First-principles data

Q: What does r²SCAN give for TiZnGe (space group P4/nmm)?
A: The rigidity modulus is 50 GPa and the elastic modulus (E) is 131 GPa.

Q: What does r²SCAN give for ScVN2 (space group #194)?
A: The rigidity modulus is 197 GPa, the elastic modulus (E) is 477 GPa, the transverse contraction ratio is 0.21, the mass density is 5.31 g/cm³, the K is 272 GPa and the universal anisotropy index A^U is 0.06.

Q: What does r²SCAN give for Ni3Rh2B2 (space group #12)?
A: The rigidity modulus is 80.5 GPa, the elastic modulus (E) is 218 GPa, the transverse contraction ratio is 0.36, the mass density is 9.55 g/cm³ and the K is 252 GPa.

Task: estimate the r2SCAN+rVV10 result for Sn4Te3S (space group #166).
Answer: rigidity modulus 31.1 GPa, elastic modulus (E) 77.1 GPa, transverse contraction ratio 0.24, mass density 6.24 g/cm³, K 49.5 GPa and universal anisotropy index A^U 2.2

Q: What does r²SCAN give for Cu2MgO4 (space group #88)?
A: The rigidity modulus is 71.0 GPa, the elastic modulus (E) is 183 GPa, the transverse contraction ratio is 0.29, the mass density is 5.33 g/cm³, the K is 144 GPa and the universal anisotropy index A^U is 0.45.

Task: estimate the r²SCAN result for Pd12P2H5 (space group #25).
Answer: rigidity modulus 48 GPa and elastic modulus (E) 133 GPa

Task: estimate the r²SCAN result for Ta5Fe (space group #12).
Answer: rigidity modulus 63.9 GPa, elastic modulus (E) 173 GPa, transverse contraction ratio 0.35, mass density 15.8 g/cm³, K 193 GPa and universal anisotropy index A^U 0.08

Q: What does r2SCAN+rVV10 give for NbTeBr3 (space group P2/c)?
A: The rigidity modulus is 7.6 GPa, the elastic modulus (E) is 20.0 GPa, the transverse contraction ratio is 0.32, the mass density is 5.13 g/cm³, the K is 16.7 GPa and the universal anisotropy index A^U is 9.0.